Sr2Ir2GaSi [#99]
functional: DFT-r2SCAN
calculated VBM–CBM gap: 0.0 eV

C2H2N6 [P21/c]
functional: DFT-HSE06
calculated VBM–CBM gap: 4.5 eV

ordered Rb2Te0.5S0.5Se2 [#8]
functional: DFT-HSE06
calculated VBM–CBM gap: 1.8 eV

NbSiSe [#129], (001) in-plane biaxial strain of +1.6%, no out-of-plane cell relaxation
functional: LDA (VWN)
calculated VBM–CBM gap: 0.0 eV

LaAgTe2 [#10]
functional: DFT-HSE06
calculated VBM–CBM gap: 1.4 eV

Ca2Pt3Sn [#166]
functional: DFT-HSE06
calculated VBM–CBM gap: 0.0 eV

MnNbSe3 [#11], in the MnVSe3 lattice
functional: DFT-HSE06
calculated VBM–CBM gap: 0.0 eV

V4CN3 [#10]
functional: DFT-HSE06
calculated VBM–CBM gap: 0.0 eV

C6H4Br2S [P21/c]
functional: SG4
calculated VBM–CBM gap: 2.7 eV

Ti2NbCN2 [Imm2]
functional: DFT-r2SCAN
calculated VBM–CBM gap: 0.0 eV

C10H10F3NO7 [#2]
functional: DFT-HSE06
calculated VBM–CBM gap: 6.3 eV

Cs6ZnCl8 [#148]
functional: DFT-HSE06
calculated VBM–CBM gap: 5.8 eV